DFT results

ZnInSbSe [R3m] | r²SCAN+rVV10 | mean free path above which phonons carry half of the heat at 300 K (Boltzmann transport, r²SCAN) 43.3 nm | fractional four-phonon contribution to the inverse lifetime of heat-carrying phonons at 300 K from Boltzmann transport theory at the r2SCAN level 23.0 %
defect chalcopyrite MnGa₂S₄ | r²SCAN+rVV10 | mean free path above which phonons carry half of the heat at 300 K (Boltzmann transport, r²SCAN) 111.0 nm | fractional four-phonon contribution to the inverse lifetime of heat-carrying phonons at 300 K from Boltzmann transport theory at the r2SCAN level 8.8 %